[r2SCAN+SOC] monoclinic Zr2P2O (space group No. 12), -3% biaxial strain parallel to (100): DOS near E_F (about ±0.2 eV) = 0.149 states/eV per atom, strain energy = 25.64 meV per atom, average in-plane normal stress (+ tensile, − compressive) = -7.655 GPa
[r²SCAN] hexagonal AgNbSe2 (space group No. 194): interband absorption onset energy = 0.58 eV, solar absorptivity of the opaque material = 63 %, T_vis of a 10 nm film = 52 %, spectral extent of optical hyperbolicity = 0.00 eV, mean imaginary part of the interband dielectric function from 800 to 2500 nm = 9.3
[r2SCAN and HSE06] orthorhombic Cu(NO3)2 (copper(II) nitrate) (space group No. 31): elastic constant C44 = 16.9 GPa, elastic constant C55 = 8.9 GPa, elastic constant C66 = 4.8 GPa
[r2SCAN+rVV10] P-31m SrSb2O6(10-11) on R-3c Al2O3(01-12): separation work = 1.69 J m-2, shortest film–substrate distance = 1.80 Å, interfacial dipole = 0.233 eV
[strained cells' levels (r2SCAN, without spin-orbit coupling)] orthorhombic Cu2MgSiSe2S2 (space group No. 31), temperature: 600, bands: hse06, carriers: holes, doping: 19: deformation potential E_def of the valence band = 0.9 eV
[HSE06] bulk 2H-tungsten disulfide (space group No. 194), diffusion of interstitial vanadium, doubly positive, unpaired electrons: 3 (remark: r2SCAN's barrier changed by -0.15 eV from the smaller supercell to the larger, so it may not be converged in the cell's size): migration energy barrier E_m parallel to the (0 0 1) plane = 1.37 eV
[HSE06] tetragonal ZrSiO4 (zirconium silicate) (space group No. 141), (101) surface, Zr-terminated, with 2 O beneath, from the bulk band edges: surface electron affinity = 0.6 eV
[r²SCAN] orthorhombic TlIr2F11 (space group No. 72): EFG V_zz (Tl) = -3.56 ×10²¹ V/m²
[r²SCAN] hexagonal Sc2Ru12Si7 (space group No. 174): average QTAIM charge of Sc = 1.69 e, average QTAIM charge of Ru = -0.65 e, average QTAIM charge of Si = 0.63 e
[AM05] hexagonal MgYZn4 (space group No. 191): average volume per atom = 18 Å³ per atom
[r2SCAN+rVV10 with HSE06 band edges] Hf2Si(101) (I4/mcm)/MoS2(0001) (P63/mmc) (remark: this method failed a lab check: a barrier's change between two metals on one substrate): electron barrier height = 0.55 eV, hole barrier height = 0.90 eV
[PBEsol] orthorhombic Ru5Co (space group No. 47): average volume per atom = 13 Å³ per atom